Calculations on Ga0.5625In0.4375As/Ga0.3125In0.6875As on InP(001) with HSE06+SOC yield a CBO (second layer − the first layer) of -0.113 eV, a VBO (first layer − the second layer) of -0.037 eV, a calculated Eg(first layer) of 0.627 eV and a calculated Eg(second layer) of 0.477 eV.

Calculations on Ge0.78125Si0.21875/Ge0.65625Si0.34375 on Ge(001) with HSE06+SOC yield a CBO (second layer − the first layer) of -0.142 eV, a VBO (first layer − the second layer) of 0.067 eV, a calculated Eg(first layer) of 0.813 eV and a calculated Eg(second layer) of 0.737 eV.

Calculations on GaSb0.5625As0.4375/In0.0625Ga0.9375As0.6875Sb0.3125 on InP(110) with HSE06+SOC yield a CBO (second layer − the first layer) of -0.276 eV, a VBO (first layer − the second layer) of 0.140 eV, a calculated Eg(first layer) of 0.695 eV and a calculated Eg(second layer) of 0.559 eV.

Calculations on PbZrO3/KNbO3 on Ba0.5Pb0.5SnO3(001) with a dielectric-dependent hybrid+SOC (remark: this method failed a lab check: barrier for electrons) yield a CBO (second layer − the first layer) of -1.409 eV.

With HSE06+SOC, we obtain for InP0.75As0.25/Ga0.625In0.375As on InP(001) a CBO (second layer − the first layer) of -0.184 eV, a VBO (first layer − the second layer) of -0.308 eV, a calculated Eg(first layer) of 1.094 eV and a calculated Eg(second layer) of 0.602 eV.

Calculations on β-Ga1.5In0.5O3/β-Al0.25In0.5Ga1.25O3 on β-Al0.25In0.5Ga1.25O3(010) with a dielectric-dependent hybrid+SOC yield a CBO (second layer − the first layer) of 0.193 eV, a calculated Eg(first layer) of 4.416 eV and a calculated Eg(second layer) of 4.544 eV.

Calculations on In0.1875Ga0.8125As0.125Sb0.875/In0.3125Al0.6875As0.5625Sb0.4375 on GaSb(001) with HSE06+SOC yield a CBO (second layer − the first layer) of 0.314 eV, a VBO (first layer − the second layer) of 0.499 eV, a calculated Eg(first layer) of 0.373 eV and a calculated Eg(second layer) of 1.186 eV.

With HSE06+SOC, we obtain for Ge0.21875Si0.78125/Si on Si0.65625Ge0.34375(001) a CBO (second layer − the first layer) of -0.181 eV, a VBO (first layer − the second layer) of 0.109 eV, a calculated Eg(first layer) of 0.968 eV and a calculated Eg(second layer) of 0.896 eV.

With HSE06+SOC, we obtain for Hg0.1875Zn0.8125S0.25Se0.75/ZnSe on GaAs(001) a CBO (second layer − the first layer) of 0.449 eV, a VBO (first layer − the second layer) of 0.0411 eV, a calculated Eg(first layer) of 1.83 eV and a calculated Eg(second layer) of 2.32 eV.

With a dielectric-dependent hybrid+SOC, we obtain for β-Al0.5In0.25Ga1.25O3/β-Al0.25In0.25Ga1.5O3 on β-Ga2O3(−201) a CBO (second layer − the first layer) of -0.161 eV, a calculated Eg(first layer) of 5.183 eV and a calculated Eg(second layer) of 5.051 eV.

Calculations on InAs/Al0.625Ga0.375As0.125Sb0.875 on InAs(001) with HSE06+SOC yield a CBO (second layer − the first layer) of 1.343 eV, a VBO (first layer − the second layer) of -0.298 eV, a calculated Eg(first layer) of 0.300 eV and a calculated Eg(second layer) of 1.345 eV.

With HSE06+SOC, we obtain for In0.0625Ga0.9375As0.5625Sb0.4375/Al0.4375Ga0.5625As0.25Sb0.75 on InP(001) a CBO (second layer − the first layer) of 0.582 eV, a VBO (first layer − the second layer) of -0.076 eV, a calculated Eg(first layer) of 0.648 eV and a calculated Eg(second layer) of 1.155 eV.

Calculations on GaAs/Al0.5625Ga0.4375As0.3125P0.6875 on GaAs(001) with HSE06+SOC yield a CBO (second layer − the first layer) of 0.011 eV, a VBO (first layer − the second layer) of 0.515 eV, a calculated Eg(first layer) of 1.304 eV and a calculated Eg(second layer) of 1.830 eV.

With HSE06+SOC, we obtain for GaSb0.8125As0.1875/GaSb0.5As0.5 on InP(001) a CBO (second layer − the first layer) of -0.189 eV, a VBO (first layer − the second layer) of 0.300 eV, a calculated Eg(first layer) of 0.630 eV and a calculated Eg(second layer) of 0.741 eV.

Calculations on AlSb0.25As0.75/GaAs on GaAs(001) with HSE06+SOC yield a CBO (second layer − the first layer) of -0.013 eV, a VBO (first layer − the second layer) of -0.088 eV, a calculated Eg(first layer) of 1.406 eV and a calculated Eg(second layer) of 1.304 eV.

With HSE06+SOC, we obtain for Ga0.875In0.125As/GaP0.1875As0.8125 on GaAs(001) a CBO (second layer − the first layer) of 0.249 eV, a VBO (first layer − the second layer) of 0.121 eV, a calculated Eg(first layer) of 1.09 eV and a calculated Eg(second layer) of 1.46 eV.

With HSE06+SOC, we obtain for AlP/AlP0.75As0.25 on AlP(001) a CBO (second layer − the first layer) of 0.0135 eV, a VBO (first layer − the second layer) of -0.235 eV, a calculated Eg(first layer) of 2.25 eV and a calculated Eg(second layer) of 2.03 eV.

Calculations on SrSnO3/LaScO3 on CaZr0.5Sn0.5O3(001) with a dielectric-dependent hybrid+SOC (remark: this method failed a lab check: barrier for electrons) yield a CBO (second layer − the first layer) of 2.37 eV.

Calculations on Ga0.6875In0.3125As/Al0.25In0.75P on In0.9375Ga0.0625P(001) with HSE06+SOC yield a CBO (second layer − the first layer) of 0.595 eV, a VBO (first layer − the second layer) of 0.571 eV, a calculated Eg(first layer) of 0.651 eV and a calculated Eg(second layer) of 1.817 eV.

With HSE06+SOC, we obtain for In0.0625Ga0.9375As0.125Sb0.875/AlAs0.3125P0.0625Sb0.625 on InP(001) a CBO (second layer − the first layer) of 0.112 eV, a VBO (first layer − the second layer) of 0.739 eV, a calculated Eg(first layer) of 0.573 eV and a calculated Eg(second layer) of 1.42 eV.

Calculations on AlP0.4375As0.5625/Al0.5In0.5P on GaAs(001) with HSE06+SOC yield a CBO (second layer − the first layer) of 0.217 eV, a VBO (first layer − the second layer) of 0.0685 eV, a calculated Eg(first layer) of 1.91 eV and a calculated Eg(second layer) of 2.20 eV.

Calculations on Al0.3125In0.6875Sb/InSb0.6875As0.3125 on InSb0.6875As0.3125(001) with HSE06+SOC (remark: a layer has next to no gap) yield a CBO (second layer − the first layer) of -0.704 eV, a VBO (first layer − the second layer) of -0.005 eV, a calculated Eg(first layer) of 0.646 eV and a calculated Eg(second layer) of -0.062 eV.

Calculations on Al0.875Ga0.125As0.4375P0.5625/GaAs on GaAs(001) with HSE06+SOC yield a CBO (second layer − the first layer) of 0.110 eV, a VBO (first layer − the second layer) of -0.695 eV, a calculated Eg(first layer) of 1.890 eV and a calculated Eg(second layer) of 1.304 eV.

Calculations on Zn0.9375Cd0.0625Te/GaSb on GaSb(110) with HSE06+SOC (remark: this method failed a lab check: barrier for electrons) yield a CBO (second layer − the first layer) of -0.542 eV.